Calculated properties

[r²SCAN shifted to the HSE06 gap] rhombohedral Ba2O8P2Sr (R-3m, No. 166): RI (long-wavelength limit) = 1.73, ε_inf = 2.99, index of refraction at 589 nm = 1.75, birefringence in the long-wavelength limit = 0.002, 589 nm birefringence = 0.002, Abbe number Vd = 68
[r²SCAN] tetragonal Mo8W (I4/mmm, No. 139): average interband ε₂ between 800 and 2500 nm = 19
[r²SCAN+rVV10] orthorhombic lutetium(III) selenide (Lu2Se3) (Fddd, No. 70), 300 K: phonon thermal conductivity (κph) = 3.1 W/(m·K), κL (isotopically pure) = 3.1 W/(m·K), phonon thermal conductivity κph in grains of size 100 nm = 1.7 W/(m·K), thermal diffusivity due to phonons = 2.0 mm²/s, isochoric heat capacity Cv = 1.51 MJ/(m³ K), heat-capacity-weighted anharmonic linewidth-to-frequency ratio in percent = 1.0
[r²SCAN] tetragonal AlBaFO4Sr2 (I4/mcm, No. 140): position of the strongest infrared absorption band = 181 1/cm, IR intensity of the most intense mode = 1426 km/mol, total infrared intensity = 4914 km/mol, max. polar LO freq. = 796 1/cm
[mBJ] rhombohedral ordered CdHf0.5Ti0.5O3 (R3, No. 146) (remark: doubtful): directional harmonic mean hole mass ⟨1/mh*⟩⁻¹ = 2.268 m0
[r²SCAN+rVV10] Tl2HfCl6 (Fm-3m): energy above hull (E_hull) = 0.0 meV/atom, cohesive energy per atom = 3.98 eV per atom, crystal density = 5.49 g cm⁻³, formation energy per atom including spin-orbit coupling = -1.791 eV per atom [observed: density = 5.25 g/cm³]
[r²SCAN+rVV10] triclinic Cl2HgI (P-1, No. 2): atomic volume = 36 A^3/atom
[r²SCAN] hexagonal AgSnTm (P63mc, No. 186): average QTAIM charge of Tm = 1.58 e, average QTAIM charge of Ag = -0.80 e, average QTAIM charge of Sn = -0.78 e
[r²SCAN] LiTlSrO3 (P21/m): splitting of the top two valence bands = 0.06 eV
[r²SCAN, from the optical spectrum] orthorhombic LaPdSn (Pnma, No. 62): conduction-electron plasma energy = 2.82 eV
[r²SCAN] TmCuTe2 (R-3m): ion-clamped dielectric constant (r²SCAN) = 6.58
[HSE] L12 FePd3, at 2.5 GPa: mean density of states in a window of roughly ±0.2 eV centred on EF = 0.356 states/eV per atom, spin polarisation in the vicinity of the Fermi level = -37.45 %, maximum local spin moment = 3.837 μB [observed: FePd3 (Cu3Au (L1_2) type, ordered, Pm-3m) at ambient pressure: ordered moment = 3 μB (for Fe, extrapolated to 0 K, neutron diffraction and magnetization)]